{"formula": "rutile VO₂", "xc": "r²SCAN+U", "theoretical minimum direct energy gap [eV]": 0.66}
{"formula": "RbICl", "sg": "P1̄", "xc": "DFT (PBE)", "theoretical minimum direct energy gap [eV]": 2.24}